Calculated properties

crystal & symmetry & method & result \\
\hline
cubic Cs$_{2}$SiH$_{6}$ & Fm$\bar{3}$m, No. 225 & PBEsol & mean electronic relative permittivity 3.346; long-wavelength refractive index (mean over directions) 1.829; birefringence (extraordinary less ordinary index) 0.000 \\
triclinic CrCsSe$_{3}$ & P$\bar{1}$, No. 2 & r2SCAN+rVV10 shifted to the HSE06 gap & theoretical onset above band gap 0.08 eV; onset of direct absorption at 10 per μm 1.40 eV; direct absorption at 589 nm 19 per μm; efficiency of an ideal solar cell 0.5 μm thick by direct absorption 23.2 % \\
tetragonal NiK$_{2}$Br$_{2}$Cl$_{4}$ & I4/mmm, No. 139 & r2SCAN+U+rVV10 & electrons per atom (filled shells, K 3p) 6.0; band centre from the valence band top (filled shells, K 3p) -11.96 eV; electrons per atom (filled shells, Ni 3d) 8.3; band centre from the valence band top (filled shells, Ni 3d) -3.75 eV; electrons per atom (filled shells, Br 4p) 5.4; band centre from the valence band top (filled shells, Br 4p) -1.64 eV \\
monoclinic ScY$_{4}$S$_{7}$ & Cm, No. 8 & r2SCAN & elastic constant (C46) 0.7 GPa \\